Calculated properties

lanthanum chromium titanium fluoride LaCr₈Ti₇F₄₈ [R3̄]
functional: r2SCAN+U
volume of the unit cell (hexagonal axes): 2465 Å³
number of atoms in the cell: 192

ZrPdAg [I4mm]
functional: DFT-HSE06
volume of the conventional unit cell (6 atoms): 107.8 Å³

Pb₂Cd₂SeS₃ [I4/mmm]
functional: MACE-MPA-0 (machine-learned potential)
unit cell volume: 397.4 Å³
number of formula units Z: 2

yttrium zirconium bismuth antimonide Y₂Zr₂BiSb [I4mm]
functional: SevenNet-0 (machine-learned potential)
unit cell volume (12 atoms): 313.8 Å³

titanium tantalum carbide TiTaC₂ [P2/m]
functional: PET-OMAD-S (machine-learned potential)
unit cell volume (Z = 3): 125.1 Å³
volume per atom: 10.43 Å³

IrB3 [P-6m2]
functional: DFT-HSE06
unit cell volume (4 atoms): 33.65 Å³
volume per atom: 8.414 Å³

TiCd₃ intermetallic [Pmmn]
functional: DFT-r2SCAN
conventional cell volume (Z = 2): 159.6 Å³

copper chromium sulfide CuCrS₂ [R3m]
functional: PET-OMat-S (machine-learned potential)
unit cell volume (hexagonal axes, Z = 3): 197.4 Å³

chromium tungsten nitride CrWN₂ [R3m]
functional: DFT-r2SCAN
remark: not the ground state
volume of the unit cell (hexagonal axes, Z = 3): 115.4 Å³
volume per atom: 9.613 Å³

low cristobalite (SiO₂)
functional: PET-OMat-S (machine-learned potential)
conventional cell volume: 183.3 Å³
number of formula units Z: 4
volume per atom: 15.27 Å³

Mo₃RhAl₄ intermetallic [Cmmm]
functional: DFT-PBEsol
unit cell volume: 232.6 Å³
number of formula units Z: 2

ErFeGe2O7 [C2/m]
functional: PBE+U
cell volume (44 atoms): 561.0 Å³